First-principles data

crystal  symmetry  case  method  remark  binding energy of one added Mg atom [eV]
Ca4Pd3Cu  Pmm2, orthorhombic  point defect Mg_i  DFT-r2SCAN  with one Pd atom pushed out of its site, with the framework broken  -0.67